DFT results

| Formula | Space group | Functional | Remark | Result |
|---|---|---|---|---|
| HgZn5Si6As12 | I-4 | r²SCANh | - | net magnetic moment per formula unit 0.00 μB |
| CsVO2 | #19 | r²SCAN+U | - | net magnetic moment per formula unit 0.00 μB |
| quaternary Heusler VFeCoSi | - | TASK | doubtful | total spin moment 1.93 μB per formula unit |
| KLi2BaBi2Te2 | #99 | r²SCAN+rVV10 | - | net magnetic moment per formula unit 0.00 μB |
| Hf2TaTiO8 | #115 | PBEsol+U | another spin order may be lower | magnetic moment 0.74 μB/formula unit |
| Ba2CoAu | #160 | LDA | another spin order may be lower | magnetic moment 1.04 μB/formula unit |
| HgZnAs4 | P41 | r²SCAN+rVV10 | - | total spin moment 0.00 μB per formula unit |
| Mo2Fe5AlB2 | #127 | r²SCAN | - | magnetic moment 0.00 μB per formula unit |
| NiZr2S4 | #8 | r²SCAN | - | net magnetic moment 0.00 μB per formula unit |
| BaSc4Ir3Zn | P4/nmm | PBEsol | - | net magnetic moment 0.00 μB per formula unit |
| Mn2Sb3 | R-3c | HSE06 | other calculations of this phase find no net moment | total magnetic moment 6.09 μB per formula unit |
| CeSn3 | #221 | rVV10 | in its own antiferromagnetic order | total magnetic moment per formula unit 0.00 μB |
| TlAlO2 | #62 | r²SCAN | - | net magnetic moment 0.00 μB per formula unit |
| Co3AlO6 | R3 | r²SCAN | - | total magnetic moment 4.0 μB per formula unit |
| Li7Zr2Tl3 | #139 | r²SCAN | the magnetic order is undecided | magnetic moment 0.00 μB/formula unit |
| K2PtCl6-type Rb2ZrCl6 | - | r²SCAN+rVV10 | - | total magnetic moment 0.00 μB per formula unit |
| V3S4 | #12 | PBEsol+SOC | other calculations of this phase find no net moment | net magnetic moment per formula unit 1.96 μB |
| SrMg5Sb4 | #164 | r²SCAN+rVV10 | - | net moment 0.00 μB/formula unit |
| Na3Ag3Bi2 | #166 | r²SCAN+rVV10 | - | net moment 0.00 μB/formula unit |
| ThRhSi3 | #107 | r²SCAN | - | net magnetic moment 0.00 μB/formula unit |
| KNa2Be3Sb3 | P-6m2 | HSEsol | - | magnetic moment per formula unit 0.00 μB |
| La2GaOBrF | #63 | r²SCAN+rVV10 | the magnetic order is undecided | net moment 0.27 μB per formula unit |
| LaCoZnGa2 | I-4m2 | HSEsol | another spin order may be lower | magnetic moment 1.76 μB per formula unit |
| HfTi2N3Cl3 | #13 | r²SCAN+rVV10 | - | net magnetic moment 0.00 μB per formula unit |
| Nowotny chimney-ladder Mn15Si26 | - | optB86b-vdW | - | net moment per formula unit 0.00 μB |
| TaMn4Au | #216 | WC | another spin order may be lower | net moment 1.61 μB/formula unit |
| NiCoN2Cl2 | Amm2 | LDA | not the ground state | total spin moment per formula unit 0.50 μB |
| Th2Se3 | #26 | r²SCAN | - | net moment per formula unit 0.00 μB |
| MnTi2GeO6 | P-1 | r²SCAN+U | - | magnetic moment 0.00 μB/formula unit |
| Zn2Co3O8 | #186 | r²SCAN | the magnetic order is undecided | net magnetic moment per formula unit 3.00 μB |
| KFeSiO4 | #82 | r²SCAN+U | - | net magnetic moment 0.00 μB per formula unit |
| CaCo3Ti4O12 | #204 | r²SCAN+U | the magnetic order is undecided | total spin moment 9.0 μB/formula unit |